Q: What does PBEsol+DMFT give for the Cu_Co defect in Heusler NbCo₂Al (x_Cu = 12.5%)?
A: The maximum PM-phase persistent d-shell moment is 0.725 Bohr magnetons and the largest instantaneous d-shell moment m_inst is 1.716 Bohr magnetons.

Q: What does PBEsol+DMFT give for Ni₃Fe [I4/mmm, No. 139]?
A: The maximum PM-phase persistent d-shell moment is 2.415 Bohr magnetons and the largest instantaneous d-shell moment m_inst is 2.677 Bohr magnetons.